Simulation summary

## orthorhombic SrIrCu (Imma)
DFT (r2SCAN) results
interband contribution to ε$_{2}$ at 0.5 eV: 37
interband contribution to ε$_{2}$ at 0.75 eV: 29
interband contribution to ε$_{2}$ at 1 eV: 29
interband contribution to ε$_{2}$ at 1.25 eV: 23
interband contribution to ε$_{2}$ at 1.5 eV: 24
interband contribution to ε$_{2}$ at 2 eV: 20

## tetragonal Sr$_{2}$MgMoO$_{6}$ (I4/m), antisite Mg on the Mo sublattice
r²SCAN with HSE06 band edges results
remark: further charges may be stable
number of unpaired electrons in the -1 charge state: 1
number of unpaired electrons in the -2 charge state: 2
number of unpaired electrons in the -3 charge state: 1
number of unpaired electrons in the -4 charge state: 0.00

## tetragonal CsCu$_{2}$P (I4$_{1}$/amd)
r²SCAN+rVV10 results
E$_{f}$: -0.2 eV per atom

## cubic HgRh$_{2}$Se$_{4}$ (Fd$\bar{3}$m), F-for-Se substitution, at the chemical potential limit most favorable to the defect
r²SCAN with HSE06 band edges results
formation energy in the +1 charge state with the Fermi level at the valence band maximum: 0.42 eV
formation energy in the 0 charge state with the Fermi level at the valence band maximum: 1.36 eV
formation energy in the -1 charge state with the Fermi level at the valence band maximum: 2.44 eV

## monoclinic MnBr$_{2}$·4H$_{2}$O (P2$_{1}$/c)
r²SCAN+U+rVV10 results
mean net atomic charge of Mn from Bader analysis: 1.54 e
mean net atomic charge of O from Bader analysis: -1.26 e
mean net atomic charge of H from Bader analysis: 0.62 e
mean net atomic charge of Br from Bader analysis: -0.72 e

## monoclinic Sc$_{2}$Hf$_{4}$Sn$_{3}$N$_{3}$ (C2/c)
DFT (r2SCAN) results
ρλ product along the least favorable axis: 26.5 ×10⁻¹⁶ Ω m²

## tetragonal La$_{2}$Rh$_{4}$Ge$_{3}$Sb (P$\bar{4}$m2)
DFT (r2SCAN) results
V$_{zz}$(La): 4.54 ×10²¹ V/m²
asymmetry parameter η of the La EFG tensor: 0.17
unsigned quadrupole coupling constant (QCC) of La: 22.6 MHz
La NQR frequency ν$_{NQR}$ (highest line): 4.83 MHz
V$_{zz}$(Sb): -16.8 ×10²¹ V/m²
asymmetry parameter η of the Sb EFG tensor: 0.00

## rhombohedral CaSnS$_{2}$ (R$\bar{3}$m)
DFT-PBEsol results
volume per atom: 24 A^3/atom

## orthorhombic SrCaSi (Pnma)
DFT (r2SCAN) results
one-dimensional r.m.s. amplitude of vibration of strontium atoms at 0 K: 0.049 Å
one-dimensional r.m.s. amplitude of vibration of calcium atoms at 0 K: 0.054 Å
one-dimensional r.m.s. amplitude of vibration of silicon atoms at 0 K: 0.058 Å

## MnPtCuZn (F-43m)
DFT (r2SCAN) results
density of states at the Fermi level with spin-orbit coupling: 0.28 per eV per atom
spin-orbit-corrected cohesive energy E$_{coh}$: 3.79 eV per atom

## trigonal NiIrF$_{6}$ (P$\bar{3}$1c)
DFT (r2SCAN) results
μ$_{0M}$: 0.37 T

## In3Al2NP4 (Cm), (010) surface, 7.8 Å film
hybrid DFT (HSE06) results
conduction band minimum below the vacuum level: 3.7 eV

## orthorhombic CaLaNi$_{2}$Ge$_{4}$ (Amm2)
DFT (r2SCAN) results
elastic constant C$_{44}$: 50.8 GPa
elastic constant C$_{55}$: 61.9 GPa
elastic constant C$_{66}$: 44.2 GPa

## orthorhombic Ca$_{3}$Ni$_{2}$Sn$_{2}$ (Pbcm)
DFT (r2SCAN) results
density of states at the Fermi level with spin-orbit coupling: 0.42 per eV per atom

## Sn4P3 (R-3m)
PBEsol with spin–orbit coupling results
electron–phonon coupling constant λ: 0.43
partial λ of the lowest three phonon branches relative to λ$_{tot}$: 11 %
superconducting transition temperature: 0.48 K
T$_{c}$^aniso: 0.49 K
superconducting transition temperature from the McMillan formula: 0.58 K
Allen-Dynes superconducting critical temperature: 0.59 K

## orthorhombic Li$_{2}$MgBr$_{4}$ (Cmmm), Cu-for-Mg substitution
hybrid DFT (HSE06) results
ε(+1/0) − E$_{v}$: 0.57 eV
E$_{c}$ − ε(+1/0): 5.23 eV
ε(0/−1) − E$_{v}$: 2.35 eV
E$_{c}$ − ε(0/−1): 3.45 eV
ε(−1/−3) − E$_{v}$: 5.60 eV
E$_{c}$ − ε(−1/−3): 0.21 eV

## monoclinic KTl$_{2}$RhBr$_{6}$ (P2$_{1}$/c)
r²SCAN+rVV10 results
⟨V$_{Bader}$⟩(K): 21.1 Å³
⟨V$_{Bader}$⟩(Tl): 31.3 Å³
⟨V$_{Bader}$⟩(Rh): 14.6 Å³
⟨V$_{Bader}$⟩(Br): 35.0 Å³

## tetragonal Ag$_{4}$PaF$_{10}$ (I4/m)
DFT (r2SCAN) results
density of states at the Fermi level with spin-orbit coupling: 0.74 per eV per atom

## Ba2CeCu2S5 (C2/m)
r²SCAN shifted to the HSE06 gap results
computed absorption onset relative to the band gap: 0.25 eV
direct optical absorption onset E$_{onset}$ at 10 μm⁻¹: 2.07 eV
direct-transition absorption coefficient α(589 nm): 10 per μm
theoretical maximum power conversion efficiency of a 0.5 μm thick solar cell from direct absorption: 24.7 %

## tetragonal TiPdZn (I4mm)
DFT (r2SCAN) results
remark: metallic, and in good metals electrons carry most of the heat
Pugh's ductility index (B/G): 3.72
longitudinal speed of sound: 4.97 km s⁻¹
v$_{t}$: 2.21 km s⁻¹
mean sound velocity v$_{m}$: 2.50 km s⁻¹
Θ$_{D}$: 302 K
minimum lattice thermal conductivity: 0.86 W/m·K

## tetragonal Ga$_{4}$NPAs$_{2}$ (I$\bar{4}$)
DFT-PBEsol results
remark: without LO-TO splitting
maximum zone-center phonon frequency (no LO-TO splitting): 530 cm^-1

## cubic Be$_{4}$IrTl (F$\bar{4}$3m)
DFT-PBEsol results
D(E) averaged from about 0.2 eV below to about 0.2 eV above E$_{F}$: 0.184 states/eV per atom
arithmetic mean of the Voigt and Reuss shear moduli: 67.09 GPa
E$_{Hill}$: 177.3 GPa
stiffness matrix element C11: 273.9 GPa
stiffness matrix element C12: 111.4 GPa
stiffness matrix element C44: 59.00 GPa

## goethite (FeO(OH)) (Pnma), (001) surface, ending in H over half a plane of O, half a plane of O and Fe
r²SCAN+U results
surface relaxation Δz of the outer H atoms (relative to the slab center, outward positive): -0.02 Å

## triclinic C$_{10}$H$_{16}$N$_{2}$O$_{2}$ (P$\bar{1}$), at 1 GPa
rVV10 results
remark: doubtful
hole effective mass (harmonic mean over directions): 4.679 m_e

## rhombohedral ordered Cd$_{0.75}$Hg$_{0.25}$Se (R3m)
hybrid DFT (HSE06) results
ρ: 6.087 g/cm3
mean NN distance: 2.663 Å
cell parameter a: 4.352 Å
unit-cell parameter c: 42.60 Å
mean bond length between the Se site and its 4 nearest neighbours: 2.664 Å

## orthorhombic ZrTaCr (Imma)
DFT (r2SCAN) results
bulk modulus B: 122 GPa

## monoclinic Hf$_{3}$Pd$_{4}$P$_{4}$ (Pm)
DFT (r2SCAN) results
computed band gap with SOC: 0.00 eV

## orthorhombic GeS (001) deposited on cubic Ge (111)
r²SCAN+rVV10 with HSE06 band edges results
hole barrier from GeS into Ge: -1.03 eV
electron barrier from Ge into GeS: -0.02 eV

## Ca2PtIn3 (P63/mmc)
DFT (r2SCAN) results
density of states at the Fermi level with spin-orbit coupling: 0.31 per eV per atom

## tetragonal La$_{2}$Sn$_{3}$ (P4/mbm)
DFT (r2SCAN) results
computed band gap: 0.0 eV

## Nb2PdIn (Pmma)
DFT (r2SCAN) results
volume per atom: 18 A^3/atom

## orthorhombic Ca$_{2}$MgSb$_{2}$ (Cmc2$_{1}$)
r²SCAN and r²SCAN+rVV10 results
highest linear electro-optical (Pockels) coefficient: 2.43 pm/V
largest product of the cubed refractive index and the Pockels coefficient: 69.2 pm/V
maximum electro-optic figure of merit n³r/ε (ε along the field): 3.72 pm/V